Computed values

1. NaV2O4 (C2/c): hybrid DFT (HSE06) size of the largest magnetic moment inside any vanadium atomic sphere 1.16 μB